GFN1-xTB (tight binding) predicts that wurtzite AlAs (P6<sub>3</sub>mc, #186) has a conventional cell volume (4 atoms) of 86.72 Å³ and a volume per atom of 21.68 Å³. DFT-PBE gives Al<sub>2</sub>GaBP<sub>4</sub> (Pm, #6) a conventional cell volume (8 atoms) of 146.9 Å³ and a volume per atom of 18.36 Å³.